Compound	Space group	Theory	Remark	Result
Li2In2SeS3	C2	PET-OMat-S (machine-learned potential)	-	unit cell volume 387.2 Å³; number of atoms in the cell 16
HfSTe	No. 164	PBE+D3(BJ)	-	unit cell volume (Z = 2) 148.6 Å³
AsGaSeSi	No. 156	SevenNet-l3i5+D3(BJ) (machine-learned potential)	-	unit cell volume 92.97 Å³; number of atoms in the cell 4
Mo2ZrN3	P63/mmc	PBE	-	unit cell volume 128.9 Å³; number of atoms in the cell 12; volume per atom 10.74 Å³
NbP₂Ta	No. 25	PBEsol	-	unit cell volume (4 atoms) 62.04 Å³; volume per atom 15.51 Å³
Bi₂P₂TiZr₃	No. 156	r2SCAN	-	unit cell volume 169.5 Å³; number of atoms in the cell 8
CsCl-type MgPd	No. 221	PET-MAD-S 1.6 (machine-learned potential)	-	unit cell volume 31.38 Å³; number of atoms in the cell 2
AsCuIn₂Te₂	No. 8	r2SCAN+rVV10	-	unit cell volume 352.1 Å³; number of formula units Z 2
InReS₃	No. 2	r2SCAN+rVV10	-	unit cell volume (Z = 8) 861.2 Å³; volume per atom 21.53 Å³
Br₆Li₂Pa	No. 162	r2SCAN+rVV10	-	unit cell volume (9 atoms) 251.9 Å³
AgBaPTe₄	No. 82	SevenNet-0 (machine-learned potential)	doubtful: it relaxed to a cell whose proportions differ from the given one's by over 8%	unit cell volume (14 atoms) 528.7 Å³
Se₄Te₂W₃	No. 164	r2SCAN+rVV10	-	unit cell volume 201.6 Å³; number of formula units Z 1